Computed values

According to PBEsol, Zr2GeO3 (P-6m2) has a volume of the unit cell of 79.18 Å³ and a number of atoms in the cell of 6.
At the HSEsol level, Ti2PtSiGe (I4/m) shows a unit cell volume of 588.4 Å³ and a number of formula units Z of 8.
At the PBE level, zinc-blende InAs shows a volume of the unit cell of 235.3 Å³ and a number of atoms in the cell of 8.
At the PET-MAD-S 1.6 (machine-learned potential) level, HfSi2C3 (P3m1) shows a cell volume V (Z = 2) of 145.9 Å³.
According to r²SCAN, Pd3S (R32) has a unit cell volume (hexagonal axes) of 205.8 Å³ and a number of atoms in the cell of 12.
According to r2SCANh, MgZnWO4F2 (P2/c) has a cell volume V of 389.2 Å³ and a number of atoms in the cell of 36.
According to r²SCAN, Ag4In3Sn3 (P2/c) has a unit cell volume (Z = 2) of 475.5 Å³.
At the MS1 level, Si2BGe (C2/m) (remark: doubtful: a label or description may not fit the structure that was computed) shows a unit-cell volume (8 atoms) of 142.0 Å³.
At the r²SCAN level, NaBa3PdO6 (R-3c) shows a volume of the unit cell (hexagonal axes, Z = 6) of 1051 Å³.
According to PET-OMat-S (machine-learned potential), ordered Hg0.5Zn0.5Al3 (P4/mmm) has a volume of the conventional unit cell of 140.0 Å³ and a number of atoms in the cell of 8.
According to r²SCAN, corundum-type Ti2O3 (R-3c) has a conventional cell volume (hexagonal axes) of 310.8 Å³, a number of formula units Z of 6 and a volume per atom of 10.36 Å³.
At the PET-MAD-S 1.6 (machine-learned potential) level, Ag2ZnSiS4 (Pc) shows a volume of the conventional unit cell of 334.3 Å³ and a number of formula units Z of 2.
At the r²SCAN level, CuPtF6 (P-1) shows a volume of the unit cell (16 atoms) of 193.8 Å³.
At the PET-OMat-S (machine-learned potential) level, Rb2NaTeH (P4/mmm) shows a unit cell volume (5 atoms) of 160.8 Å³.
At the PET-OMAD-S (machine-learned potential) level, Hf3NiO (Cmcm) shows a volume of the conventional unit cell of 302.9 Å³, a number of atoms in the cell of 20 and a volume per atom of 15.14 Å³.
According to r2SCAN+rVV10, RbK4I4Br (I4/m) has a unit cell volume of 849.0 Å³, a number of formula units Z of 2 and a volume per atom of 42.45 Å³.